{"compound": "Zn4CdCa", "space_group": "No. 187", "method": "r2SCAN meta-GGA", "rms Fermi velocity [10⁵ m/s]": 8.74}
{"compound": "yttrium disilicide", "space_group": "No. 166", "method": "r2SCAN meta-GGA", "c-axis resistivity–mean free path product [10⁻¹⁶ Ω m²]": 26.77}
{"compound": "AlHg2PSe2", "space_group": "No. 36", "method": "HSE06 hybrid DFT", "net spin moment [Bohr magnetons per atom]": 0.00}
{"compound": "Pd2DySi", "space_group": "No. 62", "method": "DFT (PBE)", "density ρ [g cm⁻³]": 9.44, "formation energy ΔEcp relative to the most competing phases [meV atom⁻¹]": -42, "total density of states (TDOS) at EF [per eV per atom]": 0.37}
{"compound": "Pt2Th", "space_group": "No. 139", "system": "no spin", "method": "r2SCAN meta-GGA", "density ρ [g cm⁻³]": 16.36, "atomisation energy per atom [eV atom⁻¹]": 7.09, "total density of states (TDOS) at EF [per eV per atom]": 0.295}
{"compound": "UB2O6", "space_group": "No. 12", "method": "r2SCAN+rVV10", "density ρ [g cm⁻³]": 4.79, "atomisation energy per atom [eV atom⁻¹]": 6.70, "measured": "UB2O6 (C2/c): density 5.1 g/cm³ (calculated from X-ray cell, X-ray diffraction)"}
{"compound": "SiH2Br2", "space_group": "Aea2", "method": "r2SCAN+D4", "net spin moment [Bohr magnetons per atom]": 0.00}
{"compound": "TlSe-type GaInTe2", "system": "compare: elements", "method": "DFT (PBE)", "DFT-PBE atomic volume [Å^3/atom]": 31.25, "formation energy ΔEf at the Perdew–Burke–Ernzerhof level [eV atom⁻¹]": -0.299}
{"compound": "CuTlSb2Te4", "space_group": "No. 36", "method": "r2SCAN+rVV10", "elastic shear modulus [GPa]": 13, "Young's modulus (Y) [GPa]": 34}
{"compound": "ε-ferric oxyhydroxide", "space_group": "No. 31", "system": "double counting: following, kelvin: 600", "method": "PBEsol+DMFT at 600 K", "spectral weight on magnetic ions normalised to the total at the poorer edge of the DMFT energy gap, assigned 0 if there is no gap or a broad band sets it [%]": 40}
{"compound": "YCI", "space_group": "No. 12", "system": "2D form, 1 layer", "method": "optB88-vdW", "cleavage energy [J/m2]": 0.33}
{"compound": "TaSeF3", "space_group": "No. 9", "method": "r2SCAN+rVV10", "density ρ [g cm⁻³]": 5.76, "formation energy ΔEcp relative to the most competing phases [meV atom⁻¹]": 129, "atomisation energy per atom [eV atom⁻¹]": 5.36}